Calculated properties

Q: What does r2SCAN meta-GGA give for tetragonal AlAgGeSe₄ (I-4)?
A: The calculated direct gap E_g^dir is 1.96 eV.

Q: What does r²SCAN+rVV10 with HSE06 band edges give for hexagonal MoTe₂(0001)/orthorhombic Al₂TiO₅(010)?
A: The valence-band offset (MoTe₂ minus Al₂TiO₅) is 3.56 eV and the conduction-band offset (MoTe₂ minus Al₂TiO₅) is 0.04 eV.

Task: estimate the r²SCAN+rVV10 result for orthorhombic ordered RuI₂.₅Cl₀.₅ (Amm2).
Answer: solar absorptance of an opaque sample 70 %, visible light transmission (VLT) through a 10 nm film 47 %, hyperbolic window width 0.00 eV and average imaginary part of the interband relative permittivity (800–2500 nm) 2.5

Q: What does r²SCAN with spin–orbit coupling give for n-type carriers in orthorhombic Al₂Ca₅Sb₆ (Pbam) (remark: The undoped crystal's own electrons and holes change the coefficient by 10 μV/K or more up to 10¹⁹ per cm³ at 600 K and up to 10²⁰ at 900 K, and the second set's often at heavier doping and lower temperature too. Those values, of which some even have their sign reversed, hang on the gap, and on giving electrons and holes the same relaxation time. r2SCAN usually makes a gap too narrow. HSE06 gives these bands a gap of 0.55 eV)?
A: The Seebeck coefficient (1e+18 cm⁻³ doping, 300 K) is -478 uV/K, the Seebeck coefficient (1e+19 cm⁻³ doping, 300 K) is -285 uV/K, the Seebeck coefficient (1e+20 cm⁻³ doping, 300 K) is -104 uV/K and the Seebeck coefficient (1e+21 cm⁻³ doping, 300 K) is -12 uV/K.

Q: What does r²SCAN+U give for Ba4CaTi5O15 (P4/mmm)?
A: The cell volume per atom is 13 Å³ per atom.

Q: What does GW (G₀W₀@r²SCAN) give for rhombohedral Be₅MgN₄ (R3m)?
A: The calculated energy gap is 4.4 eV.

Task: estimate the r2SCAN meta-GGA result for tetragonal ZnLaBa₂ (P4mm).
Answer: crystal density 4.59 g/cm^3

Q: What does r²SCAN+rVV10 give for C13H12N4O4 (P21)?
A: The formation energy relative to the convex hull is 408 meV atom⁻¹, the E_coh per atom is 4.89 eV atom⁻¹ and the crystal density is 1.57 g/cm^3.

Q: What does HSE06 hybrid DFT give for monoclinic FeAgLiBr₅ (C2/c)?
A: The largest unsigned sphere-projected magnetic moment among iron sites is 3.90 μB and the largest unsigned sphere-projected magnetic moment among bromine sites is 0.14 μB.

Q: What does r2SCAN meta-GGA give for rhombohedral Al₁₀ZnO₁₆ (R3m) (temp. 600 K)?
A: The phonon thermal conductivity is 9.8 W/m·K, the isotopically pure lattice thermal conductivity is 9.9 W/m·K, the κ_lat (grain size 100 nm) is 7.0 W/m·K, the lattice heat diffusivity is 2.5 mm²/s, the isochoric volumetric heat capacity is 3.94 MJ/(m³ K) and the C_v-weighted anharmonic phonon linewidth as % of frequency is 1.9.

Q: What does r2SCAN meta-GGA give for La3Ru on amorphous Al2O3 (remark: a learned potential made the glass; this method failed a lab check: effective work function on HfO₂)?
A: The eWF is 3.404 eV.

Q: What does r²SCAN+rVV10 give for orthorhombic Ga₂EuSe₂S₂ (Cccm)?
A: The electron occupation of the 5d subshell per europium atom is 1.2, the electron occupation of the 4f subshell per europium atom is 7.0, the occupied Eu 4f band centre relative to the VBM is -0.06 eV, the electron occupation of the 4s subshell per gallium atom is 1.0, the occupied Ga 4s band centre relative to the VBM is -8.90 eV and the electron occupation of the 4p subshell per gallium atom is 1.6.

Task: estimate the PET-OMat-S (machine-learned potential) result for tetragonal Sn₄VTaNb₂Sb₄ (I4mm).
Answer: isotropic shear modulus μ (Hill approximation) 58.10 GPa, VRH-averaged elastic modulus E 146.1 GPa, C11 208.7 GPa, C12 27.77 GPa, C13 55.16 GPa and C33 210.8 GPa

Task: estimate the r2SCAN meta-GGA result for cubic columbium carbide.
Answer: small-sphere absorption in water over the 400–700 nm range 19 μm²/μm³ and small-sphere absorption in water over the 700–1350 nm range 6.5 μm²/μm³

Q: What does r2SCAN meta-GGA give for a (112)-oriented surface of tetragonal CuAg₂PS₄ (I-4) (S termination above 2 S, from the bulk band edges)?
A: The E_vac − E_VBM is 5.8 eV.

Q: What does HSE06 with spin–orbit coupling give for n-type carriers in alpha-hexaboron monoxide?
A: The Seebeck coefficient (1e+18 cm⁻³ doping, 300 K) is -350 uV/K, the Seebeck coefficient (1e+19 cm⁻³ doping, 300 K) is -166 uV/K and the Seebeck coefficient (1e+20 cm⁻³ doping, 300 K) is -46 uV/K.